DFT results

Task: estimate the DFT-r2SCAN result for C₃HfZr₂ [P3̄m1, trigonal].
Answer: volume of the unit cell 77.28 Å³ and number of formula units Z 1

Task: estimate the r2SCAN+rVV10 result for C₃H₆N₇NaO₂ [C2/c, monoclinic].
Answer: unit cell volume 1503 Å³, number of atoms in the cell 152 and volume per atom 9.890 Å³

Task: estimate the DFT-PBEsol result for L12 PdAu3 [Pm-3m].
Answer: unit cell volume (4 atoms) 66.27 Å³

Q: What does PET-OMAD-S (machine-learned potential) give for CrB-type GeY?
A: The unit cell volume is 176.3 Å³ and the number of formula units Z is 4.

Q: What does r2SCAN+D3(BJ) give for HfSe₃TeTi [Pm, monoclinic]?
A: The volume of the conventional unit cell is 151.0 Å³ and the number of formula units Z is 1.

Q: What does DFT-PBEsol give for Al₂C₄Nb₅Ti [P3m1, trigonal]?
A: The volume of the conventional unit cell is 157.4 Å³ and the number of formula units Z is 1.

Task: estimate the DFT-r2SCAN result for Cu₅K₂Te₅ [Cmcm, orthorhombic].
Answer: conventional cell volume (48 atoms) 1242 Å³

Task: estimate the PET-MAD-S 1.6 (machine-learned potential) result for Ti2WP2 [P4/mbm].
Answer: volume of the unit cell 139.9 Å³, number of atoms in the cell 10 and volume per atom 13.99 Å³

Q: What does DFT-HSE06 give for HgO₂ (mercury peroxide) [Pa3̄, cubic]?
A: The unit cell volume is 163.7 Å³, the number of atoms in the cell is 12 and the volume per atom is 13.64 Å³.

Q: What does r2SCAN0 give for rock-salt potassium chloride [Fm3̄m, cubic]?
A: The unit cell volume is 249.0 Å³, the number of formula units Z is 4 and the volume per atom is 31.12 Å³.

Q: What does PET-OMat-S (machine-learned potential) give for GaNiPdRh [F4̄3m, cubic]?
A: The unit cell volume (Z = 4) is 217.0 Å³.

Task: estimate the HSEsol result for Co₄NiPt [P6̄m2, hexagonal].
Answer: unit cell volume 73.02 Å³ and number of formula units Z 1

Q: What does DFT-r2SCAN give for GeSr₂Zn [P2₁/m, monoclinic]?
A: The cell volume V (Z = 2) is 238.2 Å³.

Task: estimate the MACE-MPA-0+D3(BJ) (machine-learned potential) result for SnSi2O6 [C2].
Answer: cell volume 253.5 Å³, number of formula units Z 2 and volume per atom 14.08 Å³

Task: estimate the PET-OMAD-S (machine-learned potential) result for TiW [Cmmm, orthorhombic].
Answer: unit cell volume (4 atoms) 62.49 Å³

Q: What does DFT-r2SCAN give for GeHg₃Sr [P4/mmm, tetragonal]?
A: The volume of the conventional unit cell is 257.8 Å³ and the number of formula units Z is 2.

Task: estimate the DFT-r2SCAN result for Au₂SnTi [P4/mmm, tetragonal].
Answer: unit cell volume (Z = 1) 72.97 Å³ and volume per atom 18.24 Å³

Task: estimate the rVV10 result for ReTe₂ (rhenium ditelluride) [P1̄, triclinic].
Answer: unit cell volume 321.9 Å³ and number of atoms in the cell 12

Task: estimate the DFT-HSE06 result for Br₄Rb₂Te [I4/mmm, tetragonal].
Answer: conventional cell volume 578.6 Å³ and number of atoms in the cell 14

Q: What does optB88-vdW give for FeGe₃La [I4mm, tetragonal]?
A: The cell volume V is 193.5 Å³ and the number of formula units Z is 2.

Q: What does DFT (LDA) give for As₂B₃GaN₂ [Pmm2, orthorhombic] (remark: doubtful: it relaxed to a cell whose proportions differ from the given one's by over 8%)?
A: The conventional cell volume is 109.8 Å³ and the number of atoms in the cell is 8.

Q: What does MACE-MPA-0 (machine-learned potential) give for As₂CsSb₂Sr [Pm, monoclinic]?
A: The unit cell volume (Z = 1) is 204.1 Å³.

Task: estimate the HSEsol+SOC result for TiMo5 [Cmmm].
Answer: unit cell volume 181.1 Å³, number of atoms in the cell 12 and volume per atom 15.09 Å³

Task: estimate the rev-vdW-DF2 result for Hf₃Te₈V [R3̄m, rhombohedral].
Answer: unit cell volume (hexagonal axes, Z = 3) 1059 Å³ and volume per atom 29.40 Å³